First-principles data

At the r2SCAN+rVV10 level, Pm-3m BaZrO3(100) on Fm-3m LaP(100) shows a work per unit area to separate the interface into two free surfaces of 1.91 J/m2, a minimum distance across the interface d$_{min}$ of 2.61 Å and an interface dipole of -0.923 eV.
According to r2SCAN+rVV10, GaN(10-10) (P6$_{3}$mc) on a MgCN$_{2}$(01-12) (R-3m) substrate has a work per unit area to separate the interface into two free surfaces of 1.63 J/m2, a minimum distance across the interface d$_{min}$ of 2.07 Å and an interface dipole of 1.01 eV.
According to r2SCAN+rVV10, BeS(110) (F-43m) on an AgCl(110) (Fm-3m) substrate has a work per unit area to separate the interface into two free surfaces of 0.698 J/m2, a minimum distance across the interface d$_{min}$ of 2.00 Å and an interface dipole of 0.298 eV.
At the r2SCAN+rVV10 level, CuAlTe$_{2}$(001) (I-42d) on a MnTe(10-10) (P6$_{3}$/mmc) substrate shows a work per unit area to separate the interface into two free surfaces of 0.638 J/m2, a minimum distance across the interface d$_{min}$ of 2.54 Å and an interface dipole of -0.127 eV.